DFT results

1. SrSO3 in No. 11: DFT (r2SCAN) number of 3p electrons per sulfur atom in filled states 2.1, normalized first moment of the occupied S 3p projected density of states about the VBM -5.39 eV, number of 2p electrons per oxygen atom in filled states 5.0, normalized first moment of the occupied O 2p projected density of states about the VBM -3.45 eV
2. C7H6CdN4S2 in No. 14: r²SCAN+rVV10 number of 1s electrons per hydrogen atom in filled states 0.7, normalized first moment of the occupied H 1s projected density of states about the VBM -5.63 eV, number of 3p electrons per sulfur atom in filled states 4.4, normalized first moment of the occupied S 3p projected density of states about the VBM -1.83 eV